Computed values

formula; symmetry; functional; result
AgAlMo5Ti; No. 25; PET-MAD-S 1.6 (machine-learned potential); "cell volume 123.8 Å³; number of formula units Z 1"
W2BiEuO9; No. 62; optB88-vdW; cell volume (Z = 4) 744.6 Å³
Al2ZnCuCa2Sb2O12; No. 86; r2SCAN meta-GGA; "cell volume 413.6 Å³; number of atoms in the cell 40; volume per atom 10.34 Å³"
In5CdLa; No. 123; r2SCAN meta-GGA; cell volume (7 atoms) 190.1 Å³
Ga3Au4Sr2Si; No. 115; r2SCAN meta-GGA; cell volume (Z = 1) 210.5 Å³
AlGa5N5P; No. 8; DFT (PBEsol); cell volume (24 atoms) 304.1 Å³
perovskite RhTmO3; -; r2SCAN meta-GGA; "cell volume 220.6 Å³; number of atoms in the cell 20"
TiHfC; No. 160; DFT (PBEsol); cell volume (hexagonal axes, 9 atoms) 129.3 Å³
FeGa2; Fddd; r2SCAN+rVV10; cell volume (Z = 8) 304.2 Å³
Ru3LaB2; No. 191; DFT (PBEsol); "cell volume (6 atoms) 79.77 Å³; volume per atom 13.30 Å³"
Co2RhLa6; No. 162; DFT (PBEsol); "cell volume 269.0 Å³; number of formula units Z 1"
Ta2GaScO8; No. 44; PET-OMat-S (machine-learned potential); "cell volume 281.0 Å³; number of atoms in the cell 24"
Cu2MnGeS4; Fmm2; MACE-MPA-0 (machine-learned potential); "cell volume 616.6 Å³; number of formula units Z 4"
Pt4TiZr2Sb4; No. 121; r2SCAN meta-GGA; cell volume (Z = 2) 496.5 Å³
Nb3Si; No. 82; r2SCAN meta-GGA; "cell volume 545.3 Å³; number of atoms in the cell 32"
SnP2S7; No. 13; r2SCAN+rVV10; cell volume (20 atoms) 538.4 Å³